Formula	Symmetry	Theory	Remark	Result
Y2MnC4	P-1	DFT (r2SCAN)	-	elastic tensor component C11 248 GPa; elastic tensor component C12 51.8 GPa; elastic tensor component C13 52.2 GPa; elastic tensor component C22 201 GPa; elastic tensor component C23 129 GPa; elastic tensor component C33 226 GPa
Sr2AgGe	P2_1/m	DFT (r2SCAN)	-	elastic tensor component C11 55.3 GPa; elastic tensor component C12 20.3 GPa; elastic tensor component C13 23.3 GPa; elastic tensor component C22 78.3 GPa; elastic tensor component C23 21.8 GPa; elastic tensor component C33 53.6 GPa
SrPd2Si	Cmcm	DFT (r2SCAN)	elastically unstable	elastic tensor component C11 118 GPa; elastic tensor component C12 31.1 GPa; elastic tensor component C13 64.9 GPa; elastic tensor component C22 92.7 GPa; elastic tensor component C23 38.9 GPa; elastic tensor component C33 130 GPa
Ca2LaNbO6	Pc	DFT (r2SCAN)	-	elastic tensor component C46 -5.5 GPa
Li4CrSbO6	C2	r2SCAN+U	-	elastic tensor component C11 268 GPa; elastic tensor component C12 71.7 GPa; elastic tensor component C13 32.3 GPa; elastic tensor component C22 268 GPa; elastic tensor component C23 31.1 GPa; elastic tensor component C33 203 GPa
GaPTeSe3	P1	r2SCAN+rVV10	-	elastic tensor component C45 0.3 GPa; elastic tensor component C46 3.2 GPa; elastic tensor component C56 0.8 GPa
Sn8O5(PO4)2	C2/m	DFT (r2SCAN)	-	elastic tensor component C11 63.4 GPa; elastic tensor component C12 27.5 GPa; elastic tensor component C13 11.2 GPa; elastic tensor component C22 65.1 GPa; elastic tensor component C23 17.8 GPa; elastic tensor component C33 39.6 GPa
Y3AlSe6	Cmc2_1	r2SCAN+rVV10 and r2SCAN	-	elastic tensor component C11 124 GPa; elastic tensor component C12 34.0 GPa; elastic tensor component C13 37.7 GPa; elastic tensor component C22 102 GPa; elastic tensor component C23 29.9 GPa; elastic tensor component C33 119 GPa